compound & space group & case & method & remark & result & lab value \\
\hline
MnS$_{2}$ & Pnnm, No. 58 & - & r2SCAN+rVV10 & - & max. atomic moment 4.21 μ_B; spontaneous magnetization 0.00 T; FM stabilisation energy against the most favourable competing order -140 meV per magnetic atom & MnS2 (Pa-3): ordered moment = 5 μB (for Mn, 4.2 K) \\
CdSb7As & P3m1 & - & r2SCAN+rVV10 & - & solar absorption efficiency of a flat surface 24 %; Q$_{LSP}$ (−ε′/ε″) at 633 nm 0.44; reflectance at 633 nm 72 %; daylight transmittance at a film thickness of 10 nm 11 %; 633 nm reflectivity contrast between light polarizations 11 points; avg. imaginary dielectric constant from band-to-band transitions (800–2500 nm) 95.9 & - \\
InAlSb2 & P-4m2 & - & PBEsol & without LO-TO splitting & highest optical phonon frequency at Γ 308 cm-1 & - \\
SrMnHf$_{2}$O$_{6}$ & Pmc2$_{1}$, No. 26 & - & r2SCAN+U & - & E$_{form}$ -3.38 eV/atom & - \\
TiTaGe2 & Pmmm & - & PET-OMat-S (machine-learned potential) & - & lowest zone-center optical phonon frequency (negative if imaginary) 93.19 cm-1 & - \\
LaW$_{3}$O$_{9}$ & P4/mmm, No. 123 & - & r2SCAN & - & net magnetization 0.00 Bohr magnetons per atom & - \\
Be11C4N2 & P-4m2 & - & diffusion Monte Carlo on cohesion (with LDA's fixed nodes, against r2SCAN+rVV10) & - & DMC correction to E$_{coh}$ -0.40 eV/atom & - \\
Bi$_{2}$Te$_{2}$S & - & 2D sheet, 2L, θ = 180°, Te atop Te & PBE+D3(BJ) & - & theoretical direct gap E$_{g}$,dir 0.944 eV & - \\
Ti2SiGe & C2/m & +1.8% shear strain between [001] and [010] & r2SCAN & - & average nearest-neighbour interatomic distance 2.608 Å; min. Si–1NN distance 2.608 Å; d$_{max}$ from Si to its first coordination shell 2.928 Å & - \\
Ca$_{3}$AsCl$_{3}$ & Pm$\bar{3}$m, No. 221 & using the Ca$_{3}$PCl$_{3}$ cell parameters & HSE06@PBE & - & theoretical direct gap E$_{g}$,dir 2.737 eV & - \\
Rh$_{4}$Ir & P$\bar{3}$m1, No. 164 & - & r2SCAN & - & V/N 13.8 Å³/atom & - \\
LuPdGe & P$\bar{6}$2m, No. 189 & - & r2SCAN, from the optical spectrum & - & Drude plasma energy ħω_p 3.87 eV & - \\
Li$_{3}$Ni$_{4}$Al$_{3}$O$_{10}$ & P2/m, No. 10 & - & r2SCAN+U & - & theoretical minimum direct band gap 3.87 eV & - \\
La$_{2}$AlRhO$_{6}$ & R$\bar{3}$, No. 148 & - & r2SCAN & - & rigidity modulus 77 GPa; elastic modulus 204 GPa & - \\
Sc$_{2}$InYN$_{4}$ & Cmmm, No. 65 & - & r2SCAN & - & V/N 12.6 Å³/atom & - \\
NdRe$_{4}$Si$_{2}$ & Cmmm, No. 65 & - & PBEsol, quasi-harmonic to first order & - & mean linear thermal expansivity at room temperature calculated with the PBEsol functional 5.7 ppm/°C; PBEsol mean coefficient of linear thermal expansion (CLTE) between 300 and 1000 K 6.2 ppm/°C; PBEsol Grüneisen parameter γ at room temperature 1.37 & - \\
YPtSi & Pnma, No. 62 & - & r2SCAN+rVV10 & - & E$_{form}$ -1.28 eV/atom & - \\
CaCu$_{5}$ & P6/mmm, No. 191 & - & r2SCAN & - & out-of-plane (c-axis) ρλ product 6.691 10⁻¹⁶ Ω m² & - \\
In4Sn & R-3m & - & r2SCAN+rVV10 & - & lowest of the three principal plasma energies 8.59 eV; avg. imaginary dielectric constant from band-to-band transitions (800–2500 nm) 73.1 & - \\
B3N2P & Imm2 & - & PBEsol & - & E$_{form}$ -0.63 eV/atom & - \\
In$_{3}$Ga$_{2}$P$_{3}$As$_{2}$ & R3m, No. 160 & - & PBEsol & - & E$_{form}$ -0.23 eV/atom & - \\
Th$_{2}$Rh$_{3}$Ge$_{5}$ & Ibam, No. 72 & - & r2SCAN & - & E$_{form}$ -0.87 eV/atom & - \\
LiBC & P6$_{3}$/mmc, No. 194 & - & r2SCAN+rVV10 & - & E$_{form}$ -0.45 eV/atom & - \\
InSe & R$\bar{3}$m, No. 166 & - & HSE06 & - & theoretical minimum direct band gap 1.11 eV & InSe (rhombohedral, R3m): smallest direct gap = 1.35 eV \\
C$_{4}$Si & R$\bar{3}$m, No. 166 & (10$\bar{1}$1) facet, film thickness 4.8 Å & LDA & - & theoretical energy gap 0.00 eV & - \\
HfPtS4 & P2/m & sheet, 1 layer & optB88-vdW & doubtful: the cell's symmetry or starting geometry may have kept it from a lower structure & cleavage energy 0.41 J m-2 & - \\
AuAlSe$_{2}$ & Pmn2$_{1}$, No. 31 & uniaxial strain ∥ [100]: +1.2% & PBE0@PBE & doubtful: the k-points may have missed a band edge, or a crossing of bands & theoretical energy gap 1.71 eV & - \\
Ba2HfSe4 & Cmce & - & r2SCAN+D3 & - & density 5.91 g/cm³; ΔE vs. competing phases 9 meV per atom & - \\
B2 KCl & - & - & r2SCAN & - & density 2.31 g/cm³; atomization energy per atom 3.26 eV/atom & KCl (Fm-3m): cohesive energy = 154.6 kcal/mol; KCl (cubic, Fm-3m): density = 1.98 g/cm³ (298 K) \\
Ti3Sb & Pm-3n & - & r2SCAN & - & E$_{form}$ -0.44 eV/atom & - \\
CuNiCl3 & Cmc21 & - & r2SCAN+U & - & max. atomic moment 1.63 μ_B; spontaneous magnetization 0.00 T; FM stabilisation energy against the most favourable competing order -19 meV per magnetic atom & - \\
Ta$_{9}$O$_{21}$(AsO$_{4}$) & I$\bar{4}$, No. 82 & - & an optimally tuned hybrid (PBE-based) & - & tuned SR EXX fraction 24.5 %; mean-square spread of the Wannier orbital chosen for optimal tuning 1.18 Å² & - \\